Computed values

Calculations on K2MgNiF6 (potassium magnesium nickel fluoride) (P4/mmm) with r²SCAN+U yield a unit cell volume of 127.8 Å³, a number of atoms in the cell of 10 and a volume per atom of 12.78 Å³.

With r²SCAN+U, we obtain for AgFeO3 (Cmcm) a unit cell volume of 239.4 Å³ and a number of formula units Z of 4.

Calculations on In6S7 (P21/m) with vdW-DF3-opt2 yield a unit-cell volume (26 atoms) of 601.1 Å³.

With r2SCAN, we obtain for YSc2Rh3 intermetallic (P4/mmm) a volume of the conventional unit cell (Z = 1) of 105.9 Å³.

Calculations on Ti2WAl5 intermetallic (Pmm2) with HSE06 yield a unit cell volume (Z = 1) of 124.1 Å³ and a volume per atom of 15.52 Å³.

Calculations on Na3VTe4 (sodium vanadium telluride) (R3m) with PBEsol yield a cell volume V (hexagonal axes, 24 atoms) of 703.1 Å³.

Calculations on BiTeI (P3m1) with HSE06 yield a unit cell volume of 128.3 Å³ and a number of formula units Z of 1.

Calculations on Au3SnBiSb (Cmcm) with HISS yield a cell volume V of 576.2 Å³, a number of formula units Z of 4 and a volume per atom of 24.01 Å³.

Calculations on Pt2Co5Rh3Ni6 intermetallic (C2) with PBEsol yield a unit cell volume of 377.2 Å³ and a number of formula units Z of 2.

With r2SCAN, we obtain for Cu5Ge (copper germanide) (C2/m) a unit cell volume (12 atoms) of 144.6 Å³.

With Stillinger-Weber (force field), we obtain for Cd5SSe3Te (R3m) a cell volume (hexagonal axes) of 847.3 Å³ and a number of formula units Z of 3.

With r2SCAN, we obtain for La3AuAl3Si2 (P-62m) a volume of the conventional unit cell of 204.6 Å³, a number of formula units Z of 1 and a volume per atom of 22.73 Å³.